Calculated properties

cubic sodium tungstate by PBE -> conventional cell volume 791.4 Å³, number of formula units Z 8
Cd5HgS6 (space group P-3m1, #164) by MACE-MPA-0 (machine-learned potential) -> conventional cell volume (Z = 1) 252.9 Å³, volume per atom 21.08 Å³
InGaB2P4 (space group Amm2) by mBEEF -> conventional cell volume 267.6 Å³, number of atoms in the cell 16
SmRh2 (space group Fd-3m) by PBEsol -> conventional cell volume (Z = 8) 421.4 Å³, volume per atom 17.56 Å³
(NO)(CO2)(BF4) (space group P-1) by r2SCAN+rVV10 -> conventional cell volume 252.8 Å³, number of formula units Z 2
NiPdSi2 (space group Pmm2, #25) by SevenNet-l3i5 (machine-learned potential) (remark: doubtful: it relaxed to a cell whose proportions differ from the given one's by over 8%) -> conventional cell volume (Z = 1) 51.63 Å³
NiAs-type MgTe (space group P63/mmc) by r²SCAN -> conventional cell volume 105.1 Å³, number of formula units Z 2, volume per atom 26.28 Å³
FeCo3Ga4 (space group P4/mmm) by MACE-MPA-0 (machine-learned potential) -> conventional cell volume (8 atoms) 96.39 Å³
Na2AlGaSe4 (space group I-42m) by PBEsol -> conventional cell volume 358.2 Å³, number of formula units Z 2, volume per atom 22.38 Å³
CsMo2NbS6 (space group P-62m, #189) by r2SCAN+rVV10 -> conventional cell volume (10 atoms) 241.9 Å³
W3Hf5Si6Ge2 (space group Pmm2) by PBEsol -> conventional cell volume (16 atoms) 265.1 Å³, volume per atom 16.57 Å³
Ga3In5N8 (space group Cm, #8) by PET-OMAD-S (machine-learned potential) -> conventional cell volume (32 atoms) 443.9 Å³
GaBNAs (space group Pmm2) by PBEsol -> conventional cell volume (4 atoms) 53.10 Å³, volume per atom 13.28 Å³
Sr2CaB2Se6 (space group C2/m) by r²SCAN -> conventional cell volume (Z = 2) 576.6 Å³
hcp Li (space group P63/mmc) by r²SCAN -> conventional cell volume 41.89 Å³, number of atoms in the cell 2
La4NS2Se (space group P2/m, #10) by r²SCAN -> conventional cell volume 196.8 Å³, number of formula units Z 1, volume per atom 24.60 Å³
As4Ba3Ca2 (space group C2/m, #12) by PET-MAD-S 1.6 (machine-learned potential) -> conventional cell volume 593.0 Å³, number of formula units Z 2, volume per atom 32.94 Å³
Ga3GeY5 (space group Cm, #8) by MACE-MPA-0 (machine-learned potential) -> conventional cell volume (18 atoms) 443.8 Å³, volume per atom 24.65 Å³
B2InO6Sr (space group R-3, #148) by PBEsol -> conventional cell volume (hexagonal axes, 30 atoms) 372.5 Å³
zirconium nitride chloride (space group P4/nmm, #129) by r²SCAN -> conventional cell volume 106.0 Å³, number of atoms in the cell 6
beta-nickel monoaluminide by EAM (force field) -> conventional cell volume (Z = 1) 22.71 Å³, volume per atom 11.36 Å³
Np2O9Rb3Sr (space group P-3m1, #164) by r²SCAN -> conventional cell volume (Z = 1) 252.9 Å³
Nowotny–Juza lithium zinc phosphide by revPBE -> conventional cell volume (12 atoms) 195.1 Å³, volume per atom 16.26 Å³
chalcopyrite silver indium sulfide by SOGGA -> conventional cell volume 376.8 Å³, number of formula units Z 4